Simulation summary

| Crystal | Space group | Functional | Worst-axis resistivity scaling figure of merit ρ_0 × λ [×10⁻¹⁶ Ω m²] |
|---|---|---|---|
| La2Ni4CuGe3 | P-4m2 | r2SCAN meta-GGA | 21.7 |